Task: estimate the r2SCAN+SOC result for Al2LaMg2Mn4Sc (No. 21).
Answer: net magnetization 0.8 μB/atom

Task: estimate the HISS result for cubic Co$_2$ZrEr (Fm-3m).
Answer: net magnetization 1.1 μB/atom

Task: estimate the PET-OMat-S (machine-learned potential) result for Pd2NiRu5 (I4/mmm).
Answer: C44 144.8 GPa, VRH Poisson's ratio 0.295, v$_L$ (polycrystal) 5.822 km/s, transverse acoustic velocity v$_T$ in polycrystalline form 3.139 km/s and Debye characteristic temperature from elastic data 435.0 K

Task: estimate the DFT (r2SCAN) result for hexagonal In$_2$Pt$_3$Sr (P6/mmm).
Answer: incompressibility 119 GPa

Q: What does DFT-PBEsol give for tetragonal Pb$_2$MgS$_2$Se (I4/mmm) (at 4 GPa)?
A: The average volume per atom is 23 Å3/atom.

Q: What does r2SCAN+rVV10 give for CdS(10-10) [P6$_3$mc] on top of Mg$_2$SiO$_4$(100) [Pnma]?
A: The work per unit area to separate the interface into two free surfaces is 0.72 J/m2, the minimum atom–atom distance between film and substrate is 2.20 angstrom and the interface dipole is 1.34 eV.

Q: What does r2SCAN+D3(BJ)-ATM give for tetragonal cesium tellurate (I-42m)?
A: The lowest ω$_{opt}$(Γ) (< 0 if imaginary) is 13.76 cm⁻¹, the mean electronic dielectric constant ε$_∞$ is 2.095, the long-wavelength index of refraction (isotropic average) is 1.447 and the signed birefringence (n$_ε$ − n$_ω$) is -0.012.

Task: estimate the DFT-PBEsol result for tetragonal cesium tetrafluoromanganate(II) (I4/mmm).
Answer: average volume per atom 19 Å3/atom

Task: estimate the DFT (LDA) result for Cu3ZnTe4 (P-43m).
Answer: average volume per atom 22 Å3/atom

Task: estimate the DFT (r2SCAN) result for rhombohedral TiCuS$_2$ (R3m).
Answer: optical dielectric constant (real part, 633 nm) 7.8 and imaginary part of the dielectric function at 633 nm 12

Q: What does DFT (r2SCAN) give for orthorhombic Na$_2$YbMoO$_8$P (Ibca)?
A: The average Bader volume per Na atom is 9.8 Å3, the average Bader volume per Yb atom is 11.5 Å3, the average Bader volume per Mo atom is 11.2 Å3, the average Bader volume per P atom is 2.7 Å3 and the average Bader volume per O atom is 17.1 Å3.

Q: What does isotropic Eliashberg theory in r2SCAN give for rhombohedral Pd$_3$S$_2$ (R32)?
A: The isotropic Migdal–Eliashberg critical temperature is 0.0 K.